r2SCAN+U gives PbCo₂(HPO₃)₃ (space group Cm, #8) a constant-volume specific heat (Cv, 298 K) of 0.489 J g⁻¹ K⁻¹.
r2SCAN+rVV10 gives LaGaSe₂ (space group Pm, #6) a constant-volume specific heat (Cv, 298 K) of 0.262 J g⁻¹ K⁻¹.
DFT-r2SCAN predicts that sulvanite-type copper tantalum sulfide has a constant-volume specific heat (Cv, 298 K) of 0.361 J g⁻¹ K⁻¹.
DFT-r2SCAN predicts that aluminum orthovanadate (space group C2/m, #12) has a constant-volume specific heat (Cv, 298 K) of 0.715 J g⁻¹ K⁻¹.